1. Al2Co2Ir2ReHf in P-4m2: GGA-PBEsol volume of the conventional unit cell 110.1 Å³, number of atoms in the cell 8
2. AgAl in Pmmn: DFT-LDA volume of the conventional unit cell (Z = 2) 62.83 Å³
3. TiLi3NaS4 in P-43m: GGA-PBEsol volume of the conventional unit cell 202.1 Å³, number of atoms in the cell 9
4. GaInYLa in P4mm: r2SCAN meta-GGA volume of the conventional unit cell (4 atoms) 106.7 Å³
5. Cu3Ca3AsPSb in P-62c: GGA-PBEsol volume of the conventional unit cell (Z = 2) 336.3 Å³
6. InAlSi2O7 in C2: SevenNet-l3i5 (machine-learned potential) volume of the conventional unit cell (22 atoms) 242.2 Å³
7. LiBePO4 in Pna21: r2SCAN+rVV10 volume of the conventional unit cell 274.7 Å³, number of formula units Z 4
8. Cs2PtI5 in P4/mmm: r2SCAN+rVV10 volume of the conventional unit cell (Z = 2) 708.6 Å³
9. ordered Hf0.5Ti0.5C in Cmmm: PET-MAD-S 1.6 (machine-learned potential) volume of the conventional unit cell 98.89 Å³, number of atoms in the cell 8, volume per atom 12.36 Å³
10. GaIn5Sb3As3 in Cm: SevenNet-l3i5+D3(BJ) (machine-learned potential) volume of the conventional unit cell 735.1 Å³, number of formula units Z 2
11. Cs2NaCaH5 in I4mm: r2SCAN+rVV10 volume of the conventional unit cell 398.2 Å³, number of formula units Z 2
12. CaRbCsBr4 in I4mm: rSCAN volume of the conventional unit cell 566.2 Å³, number of formula units Z 2, volume per atom 40.44 Å³
13. CuIn in Cmcm: PET-OMat-S (machine-learned potential) volume of the conventional unit cell 144.4 Å³, number of atoms in the cell 8
14. B2CN in P-4m2: r2SCAN meta-GGA volume of the conventional unit cell (Z = 1) 25.08 Å³
15. Ru4VTa5 in P4/mmm: r2SCAN meta-GGA volume of the conventional unit cell 157.1 Å³, number of formula units Z 1
16. NiAl2GeO6 in R3: r2SCAN+U volume of the conventional unit cell (hexagonal axes) 269.7 Å³, number of formula units Z 3, volume per atom 8.990 Å³
17. Hg5STe4 in R3m: Stillinger-Weber (force field) volume of the conventional unit cell (hexagonal axes) 952.4 Å³, number of formula units Z 3
18. Rh5Mg3B2 in P4/mbm: r2SCAN meta-GGA volume of the conventional unit cell 260.0 Å³, number of formula units Z 2
19. NbTi2Sb in P4/mmm: GGA-PBEsol volume of the conventional unit cell 70.31 Å³, number of formula units Z 1
20. La3Zn2Sn in P4/mmm: SG4 volume of the conventional unit cell (Z = 1) 159.0 Å³
21. Al2ZnGeO6 in R3: GGA-PBEsol volume of the conventional unit cell (hexagonal axes, 30 atoms) 275.2 Å³
22. Ga2PAs in Cmm2: GFN1-xTB (tight binding) volume of the conventional unit cell 741.8 Å³, number of formula units Z 8, volume per atom 23.18 Å³
23. Tl2AgAsCl6 in I4/m: r2SCAN+rVV10 volume of the conventional unit cell (20 atoms) 520.2 Å³, volume per atom 26.01 Å³
24. MoTiSe2Te2 in P-6m2: PBE+D3(BJ) volume of the conventional unit cell (6 atoms) 133.9 Å³
25. MgCa2N2 in Cmc21: r2SCAN meta-GGA volume of the conventional unit cell 295.0 Å³, number of formula units Z 4
26. Ni2MnMgSi2 in P21/m: r2SCAN meta-GGA volume of the conventional unit cell (Z = 2) 158.0 Å³, volume per atom 13.17 Å³
27. green phase CuYb2BaO5: r2SCAN+D4 volume of the conventional unit cell (36 atoms) 472.7 Å³
28. tetradymite-type Sb2Te2Se: r2SCAN meta-GGA volume of the conventional unit cell (hexagonal axes) 485.4 Å³, number of atoms in the cell 15
29. PdPtSc2 in Fm-3m: GGA-PBEsol volume of the conventional unit cell (Z = 4) 277.4 Å³
30. Sc2NbO5 in P21/c: r2SCAN meta-GGA volume of the conventional unit cell (32 atoms) 417.6 Å³
31. IrCa3N3 in Cmcm: r2SCAN meta-GGA volume of the conventional unit cell (Z = 4) 435.1 Å³
32. Pd4GeGa in P-6m2: MACE-MPA-0 (machine-learned potential) volume of the conventional unit cell 91.45 Å³, number of formula units Z 1